Simulation summary

Compound; Space group; Theory; Remark; Result
SrCrSnAs2; C2/m, no. 12; r2SCAN meta-GGA; -; "volumetric mass density 5.33 g cm⁻³; energy above the lowest-energy combination of other phases 63 meV per atom; cohesive energy per atom 3.49 eV per atom; DOS at E_F 0.27 per eV per atom"
Sr2CaWN4; Pmn21, no. 31; r2SCAN meta-GGA; elastically unstable; volumetric mass density 5.10 g cm⁻³